BaBiO5As (P-1) by DFT (r2SCAN) -> gap slope with pressure 47.4 meV/GPa, computed gap slope with log volume -1.61 eV, computed least direct gap slope with log volume -1.61 eV, hydrostatic bulk modulus 34.0 GPa
ErNaO2 (R-3m) by DFT (r2SCAN) (remark: 4f levels left out) -> gap slope with pressure 87.8 meV/GPa, computed gap slope with log volume -7.94 eV, computed least direct gap slope with log volume -7.94 eV, hydrostatic bulk modulus 90.5 GPa
ordered Mg0.5Zn0.5TeO3 (C2/c) by DFT (r2SCAN) -> gap slope with pressure -68.2 meV/GPa, computed gap slope with log volume 3.37 eV, computed least direct gap slope with log volume 3.79 eV, hydrostatic bulk modulus 49.4 GPa
MoCu3O3F3 (R3) by DFT (r2SCAN) -> gap slope with pressure 6.2 meV/GPa, computed gap slope with log volume -0.33 eV, computed least direct gap slope with log volume -0.36 eV, hydrostatic bulk modulus 53.7 GPa
Sr5CrN5 (C2/m) by DFT (r2SCAN) -> gap slope with pressure 3.1 meV/GPa, computed gap slope with log volume -0.15 eV, computed least direct gap slope with log volume -0.39 eV, hydrostatic bulk modulus 47.6 GPa
Ca3P4O13 (C2/c) by DFT (r2SCAN) -> gap slope with pressure 82.5 meV/GPa, computed gap slope with log volume -5.68 eV, computed least direct gap slope with log volume -5.85 eV, hydrostatic bulk modulus 68.9 GPa
AlAg2SbSe4 (P1) by r2SCAN+rVV10 -> gap slope with pressure -93.1 meV/GPa, computed gap slope with log volume 3.10 eV, hydrostatic bulk modulus 33.3 GPa
Sc2SrSe4 (Cmcm) by r2SCAN+rVV10 -> gap slope with pressure -48.0 meV/GPa, computed gap slope with log volume 3.12 eV, computed least direct gap slope with log volume 2.17 eV, hydrostatic bulk modulus 65.1 GPa